Te2O5 (space group P21) by HSE06 → theoretical least direct gap 3.37 eV, theoretical band gap with spin-orbit coupling 3.16 eV